Computed values

- HgCd4S5 [R3m]: r2SCAN+rVV10 bulk/shear modulus ratio 4.08, longitudinal sound velocity 3.95 km/s, speed of sound (transverse waves) 1.70 km/s, mean sound speed 1.92 km/s, Debye temperature 195 K, minimum lattice contribution to the thermal conductivity 0.48 W/(m K)
- orthorhombic holmium orthocobaltite: r2SCAN+U bulk/shear modulus ratio 1.99, longitudinal sound velocity 6.51 km/s, speed of sound (transverse waves) 3.57 km/s, mean sound speed 3.98 km/s, Debye temperature 548 K, minimum lattice contribution to the thermal conductivity 1.6 W/(m K)
- Ni2In-type ytterbium(II) hydride: DFT-r2SCAN bulk/shear modulus ratio 1.58, longitudinal sound velocity 3.60 km/s, speed of sound (transverse waves) 2.11 km/s, mean sound speed 2.33 km/s, Debye temperature 318 K, minimum lattice contribution to the thermal conductivity 0.91 W/(m K)
- HfV8W3 [P3m1]: DFT-r2SCAN (remark: metallic, and in good metals electrons carry most of the heat) bulk/shear modulus ratio 2.68, longitudinal sound velocity 5.55 km/s, speed of sound (transverse waves) 2.77 km/s, mean sound speed 3.11 km/s, Debye temperature 379 K, minimum lattice contribution to the thermal conductivity 1.0 W/(m K)
- intermetallic Ca3Mg2Zn [P4/mmm]: DFT-r2SCAN (remark: metallic, and in good metals electrons carry most of the heat) bulk/shear modulus ratio 1.72, longitudinal sound velocity 4.76 km/s, speed of sound (transverse waves) 2.72 km/s, mean sound speed 3.03 km/s, Debye temperature 294 K, minimum lattice contribution to the thermal conductivity 0.60 W/(m K)
- gadolinium nickel silicide (Gd2Ni3Si5) [Ibam]: DFT-r2SCAN (remark: metallic, and in good metals electrons carry most of the heat) bulk/shear modulus ratio 1.66, longitudinal sound velocity 6.04 km/s, speed of sound (transverse waves) 3.49 km/s, mean sound speed 3.87 km/s, Debye temperature 467 K, minimum lattice contribution to the thermal conductivity 1.2 W/(m K)
- yttrium vanadium oxide (Y2V2O7) [P-1]: r2SCAN+U bulk/shear modulus ratio 2.85, longitudinal sound velocity 6.41 km/s, speed of sound (transverse waves) 3.14 km/s, mean sound speed 3.52 km/s, Debye temperature 430 K, minimum lattice contribution to the thermal conductivity 1.2 W/(m K)
- Fe(NH3)2C2O4 [C2/c]: r2SCAN+U+rVV10 bulk/shear modulus ratio 4.23, longitudinal sound velocity 4.07 km/s, speed of sound (transverse waves) 1.73 km/s, mean sound speed 1.95 km/s, Debye temperature 268 K, minimum lattice contribution to the thermal conductivity 0.89 W/(m K)